Computed values

Q: What does DFT-r2SCAN give for Ga2SnTe (I-42d)?
A: The density is 5.35 g/cm³, the energy above competing phases is 36 meV/atom and the cohesive energy is 2.99 eV/atom.

Task: estimate the DFT-PBEsol result for ordered Ga0.25Al0.75As (P-43m, cubic).
Answer: density 4.085 g/cm³, mean distance to the nearest neighbour 2.459 Å, lattice constant a 5.678 Å and mean distance from the As site to its 4 nearest neighbours 2.459 Å

Task: estimate the r2SCAN+rVV10 result for BaGe7N10 (Pc).
Answer: density 5.26 g/cm³, energy above competing phases 31 meV/atom and cohesive energy 4.72 eV/atom

Task: estimate the DFT-r2SCAN result for Sr5Ge3 (I4/mcm).
Answer: density 4.14 g/cm³, energy above competing phases 7 meV/atom, cohesive energy 3.24 eV/atom and states at Fermi level 0.25 per eV per atom